Compound & Space group & Theory & Result \\
\hline
Li$_{3}$MoF$_{6}$ & P$\bar{3}$c1, No. 165 & r2SCAN+U & conventional cell volume (Z = 6) 632.4 Å³; volume per atom 10.54 Å³ \\
Ru$_{2}$NiCu & R$\bar{3}$m, No. 166 & DFT (PBEsol) & conventional cell volume (hexagonal axes) 147.4 Å³; number of atoms in the cell 12; volume per atom 12.28 Å³ \\
LiAgB2S4 & I-4 & HSE06 hybrid DFT & conventional cell volume 247.1 Å³; number of atoms in the cell 16; volume per atom 15.44 Å³ \\
Ni$_{3}$Fe & P4/mmm, No. 123 & PET-OMat-S (machine-learned potential) & conventional cell volume (4 atoms) 43.86 Å³ \\